NiPd4Zn in P4/mmm; DFT (r2SCAN); states at the Fermi level 0.56 per eV per atom
SrLaGa2(010) in P2_1/m, t_film = 10.8 Å; DFT (r2SCAN); surface energy 0.89 J/m2
laurionite-type lead iodide hydroxide; DFT (r2SCAN); rms displacement at 298 K (H, a) 0.220 Å; rms displacement at 298 K (H, b) 0.237 Å; rms displacement at 298 K (H, c) 0.197 Å; rms displacement at 298 K (I, a) 0.149 Å; rms displacement at 298 K (I, b) 0.141 Å; rms displacement at 298 K (I, c) 0.148 Å
Y2BeTe4 in Pnma; r2SCAN+rVV10; volume 32.1 Å³/atom